First-principles data

At the DFT-r2SCAN level, Pt8B2P (C2/m, No. 12) shows a Fermi-level DOS projected onto Pt 5d orbitals (per eV per Pt atom) of 0.41, a Fermi-level DOS projected onto B 2p orbitals (per eV per B atom) of 0.16 and a Fermi-level DOS projected onto P 3p orbitals (per eV per P atom) of 0.21.